We ran r2SCAN meta-GGA on zinc metatitanate (Pnma) and found that its volume of the conventional unit cell is 198.2 Å³ and its number of formula units Z is 4. We ran r2SCAN meta-GGA on Ba2BeN2 (I4/mmm) and found that its volume of the conventional unit cell (Z = 2) is 204.6 Å³. When Al3GaLa2Pt4 (P-4m2) is calculated with mBEEF, the cell volume is 190.5 Å³ and the number of formula units Z is 1. When Mo13TaTi2 (P4/mmm) is calculated with r2SCAN meta-GGA, the volume of the conventional unit cell is 251.8 Å³, the number of formula units Z is 1 and the volume per atom is 15.74 Å³.